According to r2SCAN meta-GGA, rhombohedral Sc3Rh4Ga (R-3m) has a 4p orbital population per Ga atom (occupied states) of 2.3 and a centroid of the occupied Ga 4p PDOS (EF = 0) of -3.64 eV.
At the r2SCAN meta-GGA level, orthorhombic V3AlC (Pnma) shows a 3d orbital population per V atom (occupied states) of 3.9, a centroid of the occupied V 3d PDOS (EF = 0) of -2.10 eV, a 3p orbital population per Al atom (occupied states) of 2.5, a centroid of the occupied Al 3p PDOS (EF = 0) of -3.36 eV, a 2p orbital population per C atom (occupied states) of 3.3 and a centroid of the occupied C 2p PDOS (EF = 0) of -4.62 eV.
According to r2SCAN meta-GGA, La2IrPdAs2O2 (P-4m2) has a 2p orbital population per O atom (occupied states) of 4.7 and a centroid of the occupied O 2p PDOS (EF = 0) of -4.32 eV.
According to r2SCAN+rVV10, monoclinic Cs4AuIBr2 (P2/m) has a 5p orbital population per Cs atom (occupied states) of 6.0, an occupied Cs 5p band center relative to the valence band maximum of -7.36 eV, a 5d orbital population per Au atom (occupied states) of 10, an occupied Au 5d band center relative to the valence band maximum of -0.97 eV, a 5p orbital population per I atom (occupied states) of 5.7 and an occupied I 5p band center relative to the valence band maximum of -0.91 eV.
At the r2SCAN+rVV10 level, orthorhombic Bi2TeSe2 (Immm) shows a 6s orbital population per Bi atom (occupied states) of 1.9, an occupied Bi 6s band center relative to the valence band maximum of -10.61 eV, a 6p orbital population per Bi atom (occupied states) of 2.4, a 5s orbital population per Te atom (occupied states) of 1.8, an occupied Te 5s band center relative to the valence band maximum of -10.22 eV and a 5p orbital population per Te atom (occupied states) of 4.5.
At the r2SCAN meta-GGA level, tetragonal ZrPdIn5 (P4/mmm) shows a 5p orbital population per In atom (occupied states) of 2.0 and a centroid of the occupied In 5p PDOS (EF = 0) of -3.83 eV.
At the r2SCAN meta-GGA level, tetragonal ScIrZn2 (I4/mmm) shows a 3d orbital population per Sc atom (occupied states) of 2.2, a centroid of the occupied Sc 3d PDOS (EF = 0) of -3.00 eV, a 5d orbital population per Ir atom (occupied states) of 8.3, a centroid of the occupied Ir 5d PDOS (EF = 0) of -2.93 eV, a 3d orbital population per Zn atom (occupied states) of 9.9 and a centroid of the occupied Zn 3d PDOS (EF = 0) of -7.78 eV.
At the r2SCAN+rVV10 level, Sr2Pt4SnBi3 (P-4m2) shows a 5d orbital population per Pt atom (occupied states) of 9.2, a centroid of the occupied Pt 5d PDOS (EF = 0) of -3.29 eV, a 5s orbital population per Sn atom (occupied states) of 1.6, a centroid of the occupied Sn 5s PDOS (EF = 0) of -7.62 eV, a 5p orbital population per Sn atom (occupied states) of 2.9 and a centroid of the occupied Sn 5p PDOS (EF = 0) of -3.20 eV.
According to r2SCAN+rVV10, triclinic C24H20Br2N2O4 (P-1) has a 2p orbital population per N atom (occupied states) of 3.3, an occupied N 2p band center relative to the valence band maximum of -3.06 eV, a 4p orbital population per Br atom (occupied states) of 5.0 and an occupied Br 4p band center relative to the valence band maximum of -2.11 eV.
At the r2SCAN meta-GGA level, monoclinic Ca3PtCu3 (C2/m) shows a 5d orbital population per Pt atom (occupied states) of 9.5, a centroid of the occupied Pt 5d PDOS (EF = 0) of -3.06 eV, a 3d orbital population per Cu atom (occupied states) of 9.8 and a centroid of the occupied Cu 3d PDOS (EF = 0) of -2.90 eV.
According to r2SCAN meta-GGA, orthorhombic Sc4NiGe8 (Pmm2) has a 4p orbital population per Ge atom (occupied states) of 2.9 and a centroid of the occupied Ge 4p PDOS (EF = 0) of -3.35 eV.
According to r2SCAN meta-GGA, orthorhombic ordered LaSn0.5Si0.5 (Amm2) has a 5d orbital population per La atom (occupied states) of 2.2, a centroid of the occupied La 5d PDOS (EF = 0) of -1.81 eV, a 4f orbital population per La atom (occupied states) of 0.1, a centroid of the occupied La 4f PDOS (EF = 0) of -1.45 eV, a 5s orbital population per Sn atom (occupied states) of 1.3 and a centroid of the occupied Sn 5s PDOS (EF = 0) of -7.35 eV.
According to r2SCAN meta-GGA, NiAs-type RhBi has a 4d orbital population per Rh atom (occupied states) of 8.5, a centroid of the occupied Rh 4d PDOS (EF = 0) of -2.44 eV, a 6s orbital population per Bi atom (occupied states) of 1.7, a centroid of the occupied Bi 6s PDOS (EF = 0) of -11.50 eV, a 6p orbital population per Bi atom (occupied states) of 3.1 and a centroid of the occupied Bi 6p PDOS (EF = 0) of -3.68 eV.
According to r2SCAN+U, tetragonal MnHfTiO6 (P4_2nm) has a 3d orbital population per Mn atom (occupied states) of 4.7, an occupied Mn 3d band center relative to the valence band maximum of -4.30 eV, a 5d orbital population per Hf atom (occupied states) of 1.6, an occupied Hf 5d band center relative to the valence band maximum of -3.77 eV, a 3d orbital population per Ti atom (occupied states) of 1.8 and an occupied Ti 3d band center relative to the valence band maximum of -3.62 eV.
At the r2SCAN+U level, triclinic Y4CoCr3O12 (P-1) shows a 4d orbital population per Y atom (occupied states) of 1.2, an occupied Y 4d band center relative to the valence band maximum of -3.80 eV, a 3d orbital population per Co atom (occupied states) of 7.1, an occupied Co 3d band center relative to the valence band maximum of -3.22 eV, a 3d orbital population per Cr atom (occupied states) of 4.1 and an occupied Cr 3d band center relative to the valence band maximum of -2.34 eV.
At the r2SCAN meta-GGA level, Ag7SeS2F2 (Imm2) shows a 2p orbital population per F atom (occupied states) of 5.7 and a centroid of the occupied F 2p PDOS (EF = 0) of -3.77 eV.